1. BaCu3O4 in Cmmm, orthorhombic: r2SCAN meta-GGA cell volume V (16 atoms) 239.0 Å³, volume per atom 14.94 Å³
2. Li2CuVS3Se in Cm: r2SCAN meta-GGA cell volume V 386.9 Å³, number of atoms in the cell 16
3. Cr5O12 in Pbcn, orthorhombic: r²SCAN+U cell volume V 808.5 Å³, number of atoms in the cell 68
4. NiO in F-43m, cubic: SevenNet-0 (machine-learned potential) cell volume V 104.9 Å³, number of formula units Z 4, volume per atom 13.11 Å³
5. Au2In2SnSb in R3m, rhombohedral: DFT (PBEsol) cell volume V (hexagonal axes) 437.4 Å³, number of formula units Z 3, volume per atom 24.30 Å³
6. Zr4NiCo in I422, tetragonal: EAM (force field) cell volume V 215.7 Å³, number of formula units Z 2, volume per atom 17.98 Å³
7. TlAtBr4 in C2/c: r²SCAN+rVV10 cell volume V (24 atoms) 983.5 Å³, volume per atom 40.98 Å³
8. YMo2SbO9 in C2/c, monoclinic: r2SCAN meta-GGA cell volume V 1621 Å³, number of formula units Z 8
9. Mg2OS in I-42d: HSE06 hybrid DFT cell volume V 261.4 Å³, number of formula units Z 4
10. Pb3ZrTi2O9 in Pm: DFT (PBE) cell volume V (Z = 1) 215.6 Å³
11. As3SI7 in Cm, monoclinic: r²SCAN+rVV10 cell volume V (Z = 2) 769.1 Å³, volume per atom 34.96 Å³
12. La2InGe in P4/mmm, tetragonal: SCAN+rVV10 cell volume V (4 atoms) 111.1 Å³, volume per atom 27.77 Å³
13. BaBi3O4SeI in P4/nmm: r2SCAN meta-GGA cell volume V 435.2 Å³, number of atoms in the cell 20
14. Mg5ZnTe3Se3 in R3, rhombohedral: DFT (PBEsol) cell volume V (hexagonal axes) 1036 Å³, number of atoms in the cell 36
15. Ir2Sn3 in P63/mmc, hexagonal: r2SCAN meta-GGA cell volume V (10 atoms) 206.4 Å³
16. NaMn2AsTe in P4mm, tetragonal: r²SCAN+rVV10 cell volume V (5 atoms) 129.9 Å³
17. CrIrO5 in C2, monoclinic: r2SCAN meta-GGA cell volume V (28 atoms) 283.9 Å³
18. GaS in R3m, rhombohedral: PBE+D3(BJ) cell volume V (hexagonal axes) 256.7 Å³, number of atoms in the cell 12, volume per atom 21.39 Å³
19. Ba2MnS3 in C2221, orthorhombic: r2SCAN meta-GGA cell volume V 1339 Å³, number of atoms in the cell 48
20. CaNp4O12 in C2/m, monoclinic: r²SCAN+U cell volume V (Z = 2) 554.5 Å³
21. orthorhombic CaZrO3: DFT (PBEsol) cell volume V 254.4 Å³, number of atoms in the cell 20
22. MoCr4In in F-43m, cubic: optPBE-vdW cell volume V (Z = 4) 329.1 Å³, volume per atom 13.71 Å³
23. Sr3P4 in Fdd2, orthorhombic: r2SCAN meta-GGA cell volume V (Z = 8) 1464 Å³, volume per atom 26.15 Å³
24. LiCdZnInTe4 in I-4: r2SCAN meta-GGA cell volume V 518.9 Å³, number of atoms in the cell 16
25. Zr4WC4 in I4/m, tetragonal: HSE12s cell volume V (18 atoms) 242.4 Å³
26. HfZrNbN3 in I4mm, tetragonal: r2SCAN meta-GGA cell volume V (12 atoms) 137.8 Å³
27. Co3Pt in Pmmn, orthorhombic: PET-OMat-S (machine-learned potential) cell volume V 96.78 Å³, number of atoms in the cell 8
28. Ag2CdGeS2Se2 in Fmm2: HSE06 hybrid DFT cell volume V (Z = 4) 796.3 Å³
29. HfZrTi2O8 in C222, orthorhombic: DFT (PBE) cell volume V 313.3 Å³, number of formula units Z 2
30. PbGe9 in Cm, monoclinic: GFN1-xTB (tight binding) cell volume V (Z = 2) 514.9 Å³, volume per atom 25.75 Å³
31. GeAsF5 in P1, triclinic: DFT-LDA cell volume V (14 atoms) 180.2 Å³
32. Rb3Ce2ThS6 in C2/m, monoclinic: r²SCAN+rVV10 cell volume V 701.3 Å³, number of formula units Z 2, volume per atom 29.22 Å³